Simulation summary

With r2SCAN+rVV10, we obtain for C2H5F6N2Sb (P21/c) a formation energy of -1.3 eV/atom.

Calculations on Mg3Pt12Ge (P4/mmm) with r²SCAN yield a formation energy of -0.5 eV/atom.

Calculations on Zr2O (P42/mnm) with OFR2 (remark: doubtful: it includes the strain energy of another functional's geometry) yield a formation energy of -1.9 eV/atom.

With HSE, we obtain for Ni3Sn-type La3Al (P63/mmc) a formation energy of -0.3 eV/atom.